crystal, space group, system, functional, result
HfRh6SiP3, P-6, -, LAK, average DOS within approximately ±0.4 eV of the Fermi level 0.423 states/eV per atom
Ba3BeN2O, "P4/mmm, No. 123", -, MACE-MPA-0 (machine-learned potential), heat of formation -1.24 eV per atom
Mo4RhV5, "P4/mmm, No. 123", -, r2SCAN meta-GGA, width of the hyperbolic region 0.00 eV; average interband ε₂ between 800 and 2500 nm 71
La5MgCu4, P4/mmm, -, r2SCAN meta-GGA, K0 49 GPa
bcc Nb(110)/monoclinic ScTaO4(010) junction, -, -, r2SCAN+rVV10, smallest cross-interface atomic separation 2.19 Å; interface dipole 0.97 eV
Ca6Mn8O21Sr2, "P1, No. 1", -, r2SCAN+U, net magnetization 0.81 Bohr magnetons per atom
In4Se3S, R3m, at 0.5 GPa, r2SCAN+D3(BJ), (V − V0)/V0 -1.828 %
HfO6ScTa, "P42nm, No. 102", +4.5% uniaxial strain parallel to [100], r2SCAN meta-GGA, V/N 12.2 A^3/atom